According to r²SCAN+U, Ra$_2$FePaO$_6$ (Fm-3m, no. 225) has a distance to the next valence band of its spin of 0.00 eV.

At the r²SCAN+rVV10 level, C$_4$H$_{12}$Br$_4$CuN$_2$ (C2/c, no. 15) shows a distance to the next valence band of its spin of 0.01 eV.

At the r²SCAN+U level, SrLaVO$_4$ (Cc, no. 9) shows a distance to the next valence band of its spin of 0.01 eV.

According to r²SCAN+rVV10, NaCuCl$_3$ (P-1, no. 2) has a distance to the next valence band of its spin of 0.12 eV.

At the r²SCAN+U level, Sr2LaV3O9 (C2/m) shows a distance to the next valence band of its spin of 0.01 eV.

At the r²SCAN+U level, KCeCr$_2$O$_8$ (P-3m1, no. 164) shows a distance to the next valence band of its spin of 2.77 eV and a distance to the valence top of the other spin of 2.79 eV.

At the r²SCAN+rVV10 level, Cs$_2$Y$_2$PuS$_6$ (C2/m, no. 12) shows a distance to the next valence band of its spin of 0.25 eV.

According to r²SCAN+rVV10, Cl7RuTl3 (Cm, monoclinic) has a distance to the next valence band of its spin of 0.26 eV.

At the r²SCAN level, CsPb$_2$PuO$_6$ (R3, no. 146) shows a distance to the next valence band of its spin of 0.01 eV.

According to r²SCAN, Li4Cu3CrO8 (R-3m) has a distance to the next valence band of its spin of 0.01 eV.

At the r²SCAN+rVV10 level, RbAgBiBr$_6$ (C2, no. 5) shows a distance to the next valence band of its spin of 0.17 eV.

At the r²SCAN+rVV10 level, Cs4TlCa3Br12 (Im-3m) shows a distance to the next valence band of its spin of 1.20 eV.

At the r²SCAN+U level, Nd$_3$MoO$_7$ (P2$_1$2$_1$2$_1$, no. 19) shows a distance to the next valence band of its spin of 0.00 eV.

According to r²SCAN, LaCoN$_3$ (P-1, no. 2) has a distance to the next valence band of its spin of 0.03 eV.

According to r²SCAN+U, TlHgCrF6 (P312) has a distance to the next valence band of its spin of 0.05 eV.

At the r²SCAN+rVV10 level, K$_2$PbUSe$_4$ (P2/m, no. 10) shows a distance to the next valence band of its spin of 0.30 eV.